Simulation summary

Calculations on C$_{16}$H$_8$N$_4$O$_4$ (P$\bar{1}$, triclinic) with r2SCAN+rVV10 yield a volume of 10 Å³/atom.